DFT results

* rhombohedral Zn11Fe6Ti6O32 (R32, no. 155), ion: Cu, by: interstitial, directions: 1: r2SCAN+U (on a learned potential's structures, which DFT didn't relax again where its forces were small, with any size correction from that potential's own relaxations) Em (Cu_i, lowest-barrier path) 1.94 eV